Calculated properties

Within r2SCAN meta-GGA, ThRu (Cmcm) is found to have a hyperbolic bandwidth of 0.00 eV, a C* value in CIELAB colour space of 1, a L* of 81, a colour coordinate a* of 0.00, a b* color value (+ yellow, − blue) of 1 and a minimum plasma energy over polarizations of 2.63 eV.
Within r2SCAN meta-GGA, RbBi (Pmma, no. 51) is found to have a hyperbolic bandwidth of 0.00 eV, a C* value in CIELAB colour space of 4, a L* of 72, a colour coordinate a* of -3, a b* color value (+ yellow, − blue) of -2 and a minimum plasma energy over polarizations of 1.58 eV.
SrCdC4 (Fmmm, no. 69) was studied in r2SCAN meta-GGA, where its hyperbolic bandwidth equals 0.36 eV, its C* value in CIELAB colour space equals 9, its L* equals 79, its colour coordinate a* equals -1, its b* color value (+ yellow, − blue) equals 9 and its minimum plasma energy over polarizations equals 1.41 eV.
Within r2SCAN meta-GGA, B2 NiGa (Pm-3m) is found to have a hyperbolic bandwidth of 0.00 eV, a C* value in CIELAB colour space of 7, a L* of 72, a colour coordinate a* of -7, a b* color value (+ yellow, − blue) of -2 and a minimum plasma energy over polarizations of 7.40 eV.
Within r²SCAN+rVV10, Mg2PdIn2 (P4/mmm, no. 123) is found to have a hyperbolic bandwidth of 0.00 eV, a C* value in CIELAB colour space of 7, a L* of 94, a colour coordinate a* of -2, a b* color value (+ yellow, − blue) of 7 and a minimum plasma energy over polarizations of 5.66 eV.
Within r2SCAN meta-GGA, Sr3CaTl2N2 (Amm2, no. 38) is found to have a hyperbolic bandwidth of 1.52 eV, a C* value in CIELAB colour space of 5, a L* of 69, a colour coordinate a* of 5, a b* color value (+ yellow, − blue) of 0.00 and a minimum plasma energy over polarizations of 0.68 eV.
Na3RhSi (P4/mmm, no. 123) was studied in r2SCAN meta-GGA, where its hyperbolic bandwidth equals 0.00 eV, its C* value in CIELAB colour space equals 1, its L* equals 77, its colour coordinate a* equals 0.00, its b* color value (+ yellow, − blue) equals -1 and its minimum plasma energy over polarizations equals 1.37 eV.
Within r2SCAN meta-GGA, padmaite (BiPdSe) is found to have a hyperbolic bandwidth of 0.00 eV, a C* value in CIELAB colour space of 3, a L* of 76, a colour coordinate a* of 3, a b* color value (+ yellow, − blue) of -1 and a minimum plasma energy over polarizations of 2.85 eV.
LiMgHgCd (F-43m) was studied in r2SCAN meta-GGA, where its hyperbolic bandwidth equals 0.00 eV, its C* value in CIELAB colour space equals 8, its L* equals 88, its colour coordinate a* equals -6, its b* color value (+ yellow, − blue) equals -5 and its minimum plasma energy over polarizations equals 7.23 eV.
Within r2SCAN meta-GGA, RaNi2As2 (I4/mmm, no. 139) is found to have a hyperbolic bandwidth of 0.00 eV, a C* value in CIELAB colour space of 6, a L* of 64, a colour coordinate a* of 1, a b* color value (+ yellow, − blue) of 6 and a minimum plasma energy over polarizations of 2.73 eV.
MgHg (Pm-3m) was studied in r2SCAN meta-GGA, where its hyperbolic bandwidth equals 0.00 eV, its C* value in CIELAB colour space equals 14, its L* equals 97, its colour coordinate a* equals -6, its b* color value (+ yellow, − blue) equals 12 and its minimum plasma energy over polarizations equals 9.79 eV.
Ba2Ag2I (R-3m, no. 166) was studied in r²SCAN+rVV10, where its hyperbolic bandwidth equals 0.00 eV, its C* value in CIELAB colour space equals 14, its L* equals 72, its colour coordinate a* equals 0.00, its b* color value (+ yellow, − blue) equals 14 and its minimum plasma energy over polarizations equals 2.27 eV.
Within r2SCAN meta-GGA, BaAu2As2 (I4/mmm, no. 139) is found to have a hyperbolic bandwidth of 0.00 eV, a C* value in CIELAB colour space of 4, a L* of 74, a colour coordinate a* of -4, a b* color value (+ yellow, − blue) of 1 and a minimum plasma energy over polarizations of 3.04 eV.
BaZn4As2 (Cmmm, no. 65) was studied in r²SCAN+rVV10, where its hyperbolic bandwidth equals 0.29 eV, its C* value in CIELAB colour space equals 5, its L* equals 71, its colour coordinate a* equals 1, its b* color value (+ yellow, − blue) equals -5 and its minimum plasma energy over polarizations equals 3.04 eV.
Within r2SCAN meta-GGA, Nb3Mo2 (I4/mmm, no. 139) is found to have a hyperbolic bandwidth of 0.00 eV, a C* value in CIELAB colour space of 1, a L* of 82, a colour coordinate a* of 1, a b* color value (+ yellow, − blue) of 0.00 and a minimum plasma energy over polarizations of 6.61 eV.
NbSe2 (C2/m, no. 12) was studied in r2SCAN meta-GGA, where its hyperbolic bandwidth equals 0.00 eV, its C* value in CIELAB colour space equals 19, its L* equals 67, its colour coordinate a* equals 8, its b* color value (+ yellow, − blue) equals 18 and its minimum plasma energy over polarizations equals 1.33 eV.
Within r2SCAN meta-GGA, LuBe13 (Fm-3c, no. 226) is found to have a hyperbolic bandwidth of 0.00 eV, a C* value in CIELAB colour space of 4, a L* of 75, a colour coordinate a* of -1, a b* color value (+ yellow, − blue) of 4 and a minimum plasma energy over polarizations of 4.27 eV.
Within r2SCAN meta-GGA, Sc3Mg5Cu5Sn8 (R3m, no. 160) is found to have a hyperbolic bandwidth of 0.00 eV, a C* value in CIELAB colour space of 3, a L* of 75, a colour coordinate a* of -3, a b* color value (+ yellow, − blue) of -2 and a minimum plasma energy over polarizations of 2.83 eV.
Within r²SCAN+rVV10, RaAc2Te3S3 (Pmmn) is found to have a hyperbolic bandwidth of 2.20 eV.
Within r2SCAN meta-GGA, Ba5Cu42P10 (P4/mmm, no. 123) is found to have a hyperbolic bandwidth of 0.00 eV, a C* value in CIELAB colour space of 7, a L* of 75, a colour coordinate a* of 0.00, a b* color value (+ yellow, − blue) of 7 and a minimum plasma energy over polarizations of 2.56 eV.
Zr2S (P63/mmc, no. 194) was studied in r²SCAN+rVV10, where its hyperbolic bandwidth equals 0.00 eV, its C* value in CIELAB colour space equals 9, its L* equals 77, its colour coordinate a* equals -2, its b* color value (+ yellow, − blue) equals 9 and its minimum plasma energy over polarizations equals 2.69 eV.
MgPtGe (Pnma, no. 62) was studied in r2SCAN meta-GGA, where its hyperbolic bandwidth equals 0.00 eV, its C* value in CIELAB colour space equals 5, its L* equals 77, its colour coordinate a* equals 5, its b* color value (+ yellow, − blue) equals 1 and its minimum plasma energy over polarizations equals 4.55 eV.
In3SbTe2 (P-3m1) was studied in r2SCAN meta-GGA, where its hyperbolic bandwidth equals 0.00 eV, its C* value in CIELAB colour space equals 7, its L* equals 81, its colour coordinate a* equals -7, its b* color value (+ yellow, − blue) equals -1 and its minimum plasma energy over polarizations equals 5.58 eV.
Cd2NbS2 (R3m, no. 160) was studied in r²SCAN+rVV10, where its hyperbolic bandwidth equals 0.14 eV, its C* value in CIELAB colour space equals 3, its L* equals 69, its colour coordinate a* equals -2, its b* color value (+ yellow, − blue) equals 3 and its minimum plasma energy over polarizations equals 3.79 eV.